First-principles data

With r²SCAN, we obtain for MnPdAu2 (P4/mmm) an energy above the convex hull of 0.0 meV per atom, a cohesive energy Ec of 3.90 eV atom⁻¹, a D(EF) of 0.21 per eV per atom, a γ_band of 2.00 mJ/(mol K²), a density of 14.25 g/cc and a formation energy E_f calculated with spin–orbit coupling (SOC) of -0.371 eV atom⁻¹.
Calculations on YNi2B2 (C2/c) with r²SCAN yield an energy above the convex hull of 0.0 meV per atom, a cohesive energy Ec of 5.76 eV atom⁻¹, a D(EF) of 0.44 per eV per atom, a γ_band of 5.20 mJ/(mol K²) and a density of 6.30 g/cc.
With r²SCAN, we obtain for Ti2TaB4 (Immm) an energy above the convex hull of 50 meV per atom, a cohesive energy Ec of 6.96 eV atom⁻¹, a D(EF) of 0.28 per eV per atom, a γ_band of 4.55 mJ/(mol K²), a density of 7.69 g/cc and a formation energy E_f calculated with spin–orbit coupling (SOC) of -0.947 eV atom⁻¹.
Calculations on Sc2ZrCuO (P4/mmm) with r²SCAN yield an energy above the convex hull of 135 meV per atom, a cohesive energy Ec of 5.39 eV atom⁻¹, a D(EF) of 0.46 per eV per atom, a γ_band of 5.40 mJ/(mol K²) and a density of 5.31 g/cc.
With r²SCAN, we obtain for ScFeGe3 (Pbcm) an energy above the convex hull of 121 meV per atom, a cohesive energy Ec of 4.33 eV atom⁻¹, a D(EF) of 0.45 per eV per atom, a γ_band of 5.30 mJ/(mol K²) and a density of 6.31 g/cc.
Calculations on Y2ScZrP4 (P2/m) with r²SCAN yield an energy above the convex hull of 8 meV per atom, a cohesive energy Ec of 5.68 eV atom⁻¹, a D(EF) of 0.20 per eV per atom, a γ_band of 3.84 mJ/(mol K²) and a density of 4.42 g/cc.
Calculations on Rh5PtZn6 (Cmmm) with r²SCAN yield an energy above the convex hull of 2 meV per atom, a cohesive energy Ec of 3.96 eV atom⁻¹, a D(EF) of 0.40 per eV per atom, a γ_band of 11.2 mJ/(mol K²), a density of 11.37 g/cc and a formation energy E_f calculated with spin–orbit coupling (SOC) of -0.479 eV atom⁻¹.
Calculations on HoCu3Mn4O12 (Im-3) with r2SCAN+U yield an energy above the convex hull of 6 meV per atom, a D(EF) of 0.14 per eV per atom, a γ_band of 6.8 mJ/(mol K²), a density of 6.69 g/cc and a net non-4f magnetic moment of 10.00 μB per formula unit.
With r²SCAN, we obtain for Cs2Pa3UO12 (R-3m) an energy above the convex hull of 70 meV per atom, a cohesive energy Ec of 6.62 eV atom⁻¹, a D(EF) of 0.53 per eV per atom, a γ_band of 22.5 mJ/(mol K²), a density of 6.32 g/cc and a formation energy E_f calculated with spin–orbit coupling (SOC) of -3.325 eV atom⁻¹.
Calculations on Ni2RhI6 (C2/m) with r2SCAN+U+rVV10 yield an energy above the convex hull of 58 meV per atom, a D(EF) of 0.17 per eV per atom, a γ_band of 3.69 mJ/(mol K²), a density of 6.09 g/cc and a formation energy E_f calculated with spin–orbit coupling (SOC) of -0.226 eV atom⁻¹.
With r²SCAN, we obtain for YCoAl2 (Cmcm) an energy above the convex hull of 15 meV per atom, a cohesive energy Ec of 4.50 eV atom⁻¹, a D(EF) of 0.74 per eV per atom, a γ_band of 6.92 mJ/(mol K²) and a density of 4.75 g/cc.
Calculations on Hf6Zn6O (Fd-3m) with r²SCAN yield an energy above the convex hull of 0.0 meV per atom, a cohesive energy Ec of 4.52 eV atom⁻¹, a D(EF) of 0.80 per eV per atom, a γ_band of 24.3 mJ/(mol K²), a density of 11.75 g/cc and a formation energy E_f calculated with spin–orbit coupling (SOC) of -0.681 eV atom⁻¹.
Calculations on Mn2CrGa (P4/mmm) with r²SCAN yield an energy above the convex hull of 50 meV per atom, a cohesive energy Ec of 3.30 eV atom⁻¹, a D(EF) of 0.52 per eV per atom, a γ_band of 4.92 mJ/(mol K²) and a density of 6.63 g/cc.
With r²SCAN, we obtain for TiPdZn (P-3m1) an energy above the convex hull of 30 meV per atom, a cohesive energy Ec of 3.91 eV atom⁻¹, a D(EF) of 0.35 per eV per atom, a γ_band of 2.49 mJ/(mol K²) and a density of 8.07 g/cc.
With r²SCAN, we obtain for Nb6ZnSn (Cmmm) an energy above the convex hull of 54 meV per atom, a cohesive energy Ec of 5.52 eV atom⁻¹, a D(EF) of 0.63 per eV per atom, a γ_band of 11.92 mJ/(mol K²), a density of 8.63 g/cc and a formation energy E_f calculated with spin–orbit coupling (SOC) of -0.107 eV atom⁻¹.
With r2SCAN+rVV10, we obtain for P2H4I3 (C2/c) an energy above the convex hull of 90 meV per atom, a cohesive energy Ec of 2.34 eV atom⁻¹, a D(EF) of 0.04 per eV per atom, a γ_band of 0.72 mJ/(mol K²), a density of 3.58 g/cc and a formation energy E_f calculated with spin–orbit coupling (SOC) of -0.026 eV atom⁻¹.